Simulation summary

Formula & Space group & Method & Remark & Result \\
\hline
orthorhombic AlB$_3$N$_3$P & Amm2 & DFT-PBEsol & - & cell volume V 136.3 Å³; number of atoms in the cell 16 \\
Ag2F8U & #139 & DFT-r2SCAN & - & unit cell volume 352.1 Å³; number of formula units Z 2; volume per atom 16.00 Å³ \\
orthorhombic Sc$_2$PbSb & Cmcm & DFT-PBEsol & - & unit cell volume (16 atoms) 392.3 Å³ \\
rhombohedral Sr$_2$CuSi & R3m & DFT-r2SCAN & - & cell volume V (hexagonal axes, 12 atoms) 382.3 Å³ \\
orthorhombic W$_3$Ge$_2$Si$_4$ & C222 & SevenNet-l3i5 (machine-learned potential) & - & cell volume (Z = 2) 258.3 Å³ \\
high-temperature clinopyroxene LiCrSi$_2$O$_6$ & - & r²SCAN+U & - & unit-cell volume (40 atoms) 408.4 Å³ \\
trigonal magnesium phosphide & P$\bar{3}$m1 & DFT-PBEsol & - & volume of the conventional unit cell (Z = 1) 96.04 Å³ \\
tetragonal YPt$_2$Ge$_2$ & P4/nmm & DFT-PBEsol & - & conventional cell volume 181.3 Å³; number of formula units Z 2; volume per atom 18.13 Å³ \\
tetragonal Cs$_3$TiF$_7$ & P4/mbm & PET-MAD-S 1.6 (machine-learned potential) & - & volume of the conventional unit cell 443.6 Å³; number of atoms in the cell 22 \\
cementite-type Cr$_3$C & - & PET-OMat-S (machine-learned potential) & - & unit cell volume (Z = 4) 155.3 Å³ \\
trigonal NaInSnF$_6$ & P312 & DFT (LDA) & - & volume of the unit cell (Z = 1) 147.3 Å³; volume per atom 16.37 Å³ \\
tetragonal PdIn$_5$ & P4/mmm & DFT-HSE06 & - & cell volume V (Z = 1) 151.7 Å³ \\
GdPt2Si2 & P4/nmm & DFT-PBEsol & - & unit cell volume (Z = 2) 170.4 Å³ \\
monoclinic Ga$_4$TeSe$_5$ & C2 & DFT-PBEsol & - & unit cell volume 445.5 Å³; number of atoms in the cell 20 \\
orthorhombic Sc$_5$InGa$_6$ & Immm & DFT-r2SCAN & - & unit-cell volume (Z = 2) 453.4 Å³; volume per atom 18.89 Å³ \\
TaNbSe8ICl & P1 & r²SCAN+D3(BJ) & - & cell volume 306.9 Å³; number of formula units Z 1 \\
tetragonal Ru$_2$VO$_6$ & P4$_2$/mnm & PET-OMat-S (machine-learned potential) & doubtful: it relaxed to a cell whose proportions differ from the given one's by over 8% & conventional cell volume (18 atoms) 190.9 Å³ \\
hexagonal Nb$_7$Fe$_3$B$_8$ & P6/mmm & DFT-PBE & - & unit cell volume 198.5 Å³; number of formula units Z 1; volume per atom 11.03 Å³ \\
rhombohedral Th$_3$AsN$_3$ & R3m & r²SCAN+rVV10 & - & unit-cell volume (hexagonal axes) 407.2 Å³; number of atoms in the cell 21 \\
rhombohedral Cs$_3$Rb$_2$CuSb$_2$ & R$\bar{3}$m & r²SCAN+D3(BJ)-ATM+SOC & - & unit cell volume (hexagonal axes) 989.3 Å³; number of atoms in the cell 24; volume per atom 41.22 Å³ \\
rhombohedral SnGe$_3$ & R3m & vdW-DF2 & - & unit cell volume (hexagonal axes) 359.0 Å³; number of atoms in the cell 12 \\
Li2AuSn & F-43m & DFT-r2SCAN & - & cell volume 273.9 Å³; number of formula units Z 4 \\
tetragonal MgRu$_2$O$_6$ & P4$_2$/mnm & DFT-r2SCAN & - & volume of the conventional unit cell 191.2 Å³; number of atoms in the cell 18; volume per atom 10.62 Å³ \\
trigonal Ga$_3$P$_2$Sb & P3m1 & DFT (LDA) & - & unit cell volume 133.4 Å³; number of formula units Z 1 \\